Compound	Space group	Theory	Result
Te2Br	P4/nmm	r2SCAN+rVV10	conventional cell volume 205.0 Å³; number of formula units Z 2
zinc-blende aluminium arsenide	F4̄3m, no. 216	MACE-MPA-0+D3(BJ) (machine-learned potential)	unit cell volume 182.1 Å³; number of atoms in the cell 8
rhombohedral TiSnS₂	R3̄m, no. 166	r2SCAN	volume of the unit cell (hexagonal axes) 254.5 Å³; number of formula units Z 3
β-ruthenium tetraphosphide	P1̄, no. 2	BLYP	conventional cell volume (15 atoms) 250.8 Å³
chalcopyrite BeGeP₂	-	r2SCAN+rVV10	unit cell volume (16 atoms) 277.6 Å³
orthorhombic W₂CSi	Pmn2₁, no. 31	r2SCAN	volume of the conventional unit cell (8 atoms) 103.5 Å³
orthorhombic Sr₂SnS₃	Immm, no. 71	r2SCAN	conventional cell volume (12 atoms) 321.8 Å³
orthorhombic Cs₂ZnSiS₄	Imm2, no. 44	r2SCAN+rVV10	unit-cell volume (Z = 2) 470.4 Å³
orthorhombic In₂BiSe₂S₂	Imma, no. 74	SevenNet-0 (machine-learned potential)	volume of the unit cell (Z = 4) 794.9 Å³
Ca2BN2(N3)	P2/m	r2SCAN	cell volume 117.7 Å³; number of formula units Z 1
monoclinic Ba₂PuO₆	C2/m, no. 12	r2SCAN	volume of the conventional unit cell (Z = 2) 315.9 Å³
Cu2MoO5	C2/m	r2SCAN	unit cell volume (Z = 4) 426.2 Å³; volume per atom 13.32 Å³
monoclinic ordered Ac₂Se₀.₅S₁.₅Te	Cm, no. 8	HSE06	unit-cell volume 677.7 Å³; number of atoms in the cell 20
MnFeNi6	P4/mmm	PET-OMat-S (machine-learned potential)	unit cell volume 89.21 Å³; number of atoms in the cell 8
monoclinic NaLi₃ZnTeO₆	C2, no. 5	r2SCAN	volume of the conventional unit cell (24 atoms) 238.6 Å³
tetragonal NiCuAl₂	P4/mmm, no. 123	PBE	unit cell volume (Z = 1) 50.73 Å³